Computed values

crystal; symmetry; theory; remark; net magnetic moment per formula unit [μB]
MnGaGe; P4/nmm; HSE06 hybrid DFT; other calculations of this phase find no net moment; 3.80
SrTeO₃; P2₁/c; r2SCAN meta-GGA; -; 0.00